Computed values

Compound, Space group, Theory, Result
tetragonal SrLaOs₂N₄, "I4/mmm, no. 139", DFT-r2SCAN, conventional cell volume 229.9 Å³; number of atoms in the cell 16
SrAuSi3, I4mm, DFT-r2SCAN, conventional cell volume 194.1 Å³; number of formula units Z 2
orthorhombic La₂ScTa, "Pmm2, no. 25", PET-OMat-S (machine-learned potential), conventional cell volume (4 atoms) 107.4 Å³; volume per atom 26.85 Å³
monoclinic selenium trioxide (SeO₃), "P2₁/c, no. 14", r2SCAN+D3(BJ), conventional cell volume (16 atoms) 230.0 Å³
wurtzite cadmium telluride, "P6₃mc, no. 186", DFT-PBE, conventional cell volume (Z = 2) 145.1 Å³; volume per atom 36.28 Å³
triclinic Zr₃TiTa₆Si₈, "P1, no. 1", DFT-PBEsol, conventional cell volume (18 atoms) 288.7 Å³
tetragonal Fe₉Co₂Ni, "P4/mmm, no. 123", DFT-PBEsol, conventional cell volume 132.3 Å³; number of atoms in the cell 12
layered lithium cobalt oxide, "R-3m, no. 166", r2SCAN+rVV10, conventional cell volume (hexagonal axes) 94.32 Å³; number of atoms in the cell 12
orthorhombic Ni₁₄ZnIn, "Amm2, no. 38", DFT-r2SCAN, conventional cell volume (Z = 2) 359.7 Å³; volume per atom 11.24 Å³
monoclinic hafnium titanate (HfTiO₄), "C2/m, no. 12", PET-OMAD-S (machine-learned potential), conventional cell volume (24 atoms) 300.9 Å³; volume per atom 12.54 Å³
orthorhombic In₃AsSe₃, "Amm2, no. 38", r2SCANh, conventional cell volume 417.1 Å³; number of formula units Z 2
beta-beryllium oxide, -, DFT-PBEsol, conventional cell volume (Z = 4) 57.18 Å³; volume per atom 7.148 Å³
orthorhombic InGeSiP, "Pmn2₁, no. 31", r2SCAN+rVV10, conventional cell volume 184.6 Å³; number of atoms in the cell 8
trigonal SnHf₂TiO₈, "P3m1, no. 156", DFT-PBE, conventional cell volume (Z = 1) 341.3 Å³
triclinic Cu₂FeF₆, "P-1, no. 2", r2SCAN+U, conventional cell volume (18 atoms) 210.6 Å³
tetragonal NiOsAl₄B₄, "P4/m, no. 83", PET-OMat-S (machine-learned potential), conventional cell volume (10 atoms) 101.8 Å³
Sc6Ga2C, Fm-3m, DFT-r2SCAN, conventional cell volume (Z = 4) 700.2 Å³; volume per atom 19.45 Å³
monoclinic Fr₆H₂BrCl₃, "Cm, no. 8", DFT-r2SCAN, conventional cell volume 1037 Å³; number of atoms in the cell 24
Tl2SrPb2Se4, C2/m, DFT-PBEsol, conventional cell volume (18 atoms) 551.3 Å³; volume per atom 30.63 Å³
monoclinic ZrTi₃O₈, "Cm, no. 8", PET-OMat-S (machine-learned potential), conventional cell volume 311.0 Å³; number of formula units Z 2; volume per atom 12.96 Å³
Ge3Si, P-4m2, optB88-vdW, conventional cell volume (4 atoms) 92.88 Å³
monoclinic KCdVBr₆, "C2/c, no. 15", r2SCAN+U+rVV10, conventional cell volume (Z = 4) 1139 Å³
trigonal Mg₈S₇Se, "P3m1, no. 156", PET-OMat-S (machine-learned potential), conventional cell volume 376.8 Å³; number of atoms in the cell 16; volume per atom 23.55 Å³
rhombohedral Co₃NiSi₈, "R-3m, no. 166", GFN1-xTB (tight binding), conventional cell volume (hexagonal axes) 500.8 Å³; number of atoms in the cell 36
La3GeN2, I4/mmm, DFT-PBEsol, conventional cell volume (12 atoms) 278.4 Å³
tetragonal VNi, "P4/nmm, no. 129", MEAM (force field), conventional cell volume (Z = 2) 50.21 Å³
half-Heusler LiZnAs, F-43m, DFT-r2SCAN, conventional cell volume (Z = 4) 205.9 Å³; volume per atom 17.16 Å³
orthorhombic BaCa₂O₃, "Cmcm, no. 63", DFT-r2SCAN, conventional cell volume (24 atoms) 416.9 Å³
rutile tin dioxide, "P4₂/mnm, no. 136", PET-MAD-S 1.6+D3(BJ) (machine-learned potential), conventional cell volume (6 atoms) 72.02 Å³; volume per atom 12.00 Å³
Mg2TiSiN4, Pmn21, PET-OMat-S+D3(BJ) (machine-learned potential), conventional cell volume 182.9 Å³; number of atoms in the cell 16
orthorhombic Mg₆Rh₅Cu, "Immm, no. 71", DFT-r2SCAN, conventional cell volume 354.0 Å³; number of formula units Z 2
tetragonal ZrIr₂In, "I4/mmm, no. 139", DFT-r2SCAN, conventional cell volume 136.7 Å³; number of atoms in the cell 8; volume per atom 17.09 Å³